DFT results

Q: What does GGA-PBEsol give for RbAuClF2 in C2/m, no. 12?
A: The unit cell volume (Z = 4) is 485.9 Å³.

Q: What does GGA-PBEsol give for ordered Al0.5In0.375Ga0.125 in P4/mmm, no. 123?
A: The unit cell volume (8 atoms) is 160.4 Å³.

Q: What does LDA give for cubic SnTiO3 in Pm-3m?
A: The unit cell volume is 57.99 Å³ and the number of formula units Z is 1.

Task: estimate the HSE result for BaLa2In2S7 in Pbam, no. 55.
Answer: unit cell volume (24 atoms) 593.0 Å³

Q: What does HSE12s give for Ti4Ru2NiAl9 in P4mm, no. 99?
A: The unit cell volume (16 atoms) is 234.1 Å³.

Task: estimate the HSE result for SrAuSn in P-6m2.
Answer: unit cell volume (3 atoms) 81.33 Å³

Q: What does PBEsol+D3(BJ) give for Rb2AuCuTe2 in C2/m, no. 12?
A: The unit cell volume (Z = 2) is 406.7 Å³.

Task: estimate the MACE-MPA-0 (machine-learned potential) result for CaCuAl in I4/mmm.
Answer: unit cell volume (12 atoms) 263.4 Å³ and volume per atom 21.95 Å³

Q: What does r²SCAN give for Na3As-type sodium phosphide?
A: The unit cell volume (8 atoms) is 185.4 Å³.

Task: estimate the PET-OMat-S (machine-learned potential) result for VW3CN3 in P3m1, no. 156.
Answer: unit cell volume (Z = 1) 80.51 Å³

Task: estimate the GGA-PBEsol result for BaS2 (barium disulfide) in Cmcm, no. 63.
Answer: unit cell volume (12 atoms) 368.2 Å³

Task: estimate the r²SCAN result for BaMg5Ga2 in Immm, no. 71.
Answer: unit cell volume (16 atoms) 400.7 Å³ and volume per atom 25.04 Å³